tetragonal Pt12CuNi2 (I4/m) by SevenNet-0 (machine-learned potential) => elastic constant C44 70.95 GPa, Poisson's ratio (Hill average) 0.404, longitudinal speed of sound in a polycrystal 3.824 km/s, transverse speed of sound in a polycrystal 1.537 km/s, elastic Debye temperature 210.6 K
tetragonal MgZr4Cu (P4/mmm) by EAM (force field) => elastic constant C44 60.65 GPa, Poisson's ratio (Hill average) 0.348, longitudinal speed of sound in a polycrystal 4.796 km/s, transverse speed of sound in a polycrystal 2.315 km/s, elastic Debye temperature 283.3 K
CaPdGaGe (R3m) by PET-MAD-S 1.6 (machine-learned potential) => elastic constant C44 26.40 GPa, Poisson's ratio (Hill average) 0.340, longitudinal speed of sound in a polycrystal 4.216 km/s, transverse speed of sound in a polycrystal 2.077 km/s, elastic Debye temperature 252.7 K
tetragonal Ta2NbAl5 (I4/mmm) by PET-OMAD-S (machine-learned potential) => elastic constant C44 91.50 GPa, Poisson's ratio (Hill average) 0.258
tetragonal NbNi (P4/nmm) by PET-OMat-S (machine-learned potential) => elastic constant C44 67.59 GPa, Poisson's ratio (Hill average) 0.384
tetragonal SrPt2CuGa (I-4m2) by SevenNet-0 (machine-learned potential) => elastic constant C44 7.08 GPa, Poisson's ratio (Hill average) 0.443, longitudinal speed of sound in a polycrystal 3.265 km/s, transverse speed of sound in a polycrystal 1.045 km/s, elastic Debye temperature 131.0 K
BeGa2SiN4 (I-42m) by PET-OMat-S (machine-learned potential) => elastic constant C44 175.2 GPa, Poisson's ratio (Hill average) 0.217, longitudinal speed of sound in a polycrystal 8.721 km/s, transverse speed of sound in a polycrystal 5.244 km/s, elastic Debye temperature 799.9 K
TmMn2Sn2 (I4/mmm) by PET-OMat-S (machine-learned potential) => elastic constant C44 33.62 GPa, Poisson's ratio (Hill average) 0.331
Sr5CaZn4 (P4/mmm) by PET-OMAD-S (machine-learned potential) => elastic constant C44 18.07 GPa, Poisson's ratio (Hill average) 0.210, longitudinal speed of sound in a polycrystal 3.417 km/s, transverse speed of sound in a polycrystal 2.070 km/s, elastic Debye temperature 215.9 K
tetragonal Ni3Pt4Cu (P4/mmm) by SevenNet-l3i5 (machine-learned potential) => elastic constant C44 104.5 GPa, Poisson's ratio (Hill average) 0.321, longitudinal speed of sound in a polycrystal 4.416 km/s, transverse speed of sound in a polycrystal 2.268 km/s, elastic Debye temperature 319.1 K
trigonal BaInGeH (P3m1) by SevenNet-0 (machine-learned potential) => elastic constant C44 12.34 GPa, Poisson's ratio (Hill average) 0.321, longitudinal speed of sound in a polycrystal 2.858 km/s, transverse speed of sound in a polycrystal 1.468 km/s, elastic Debye temperature 167.2 K
rhombohedral MgVN2 (R-3m) by PET-OMAD-S (machine-learned potential) => elastic constant C44 142.0 GPa, Poisson's ratio (Hill average) 0.219, longitudinal speed of sound in a polycrystal 9.741 km/s, transverse speed of sound in a polycrystal 5.840 km/s, elastic Debye temperature 924.3 K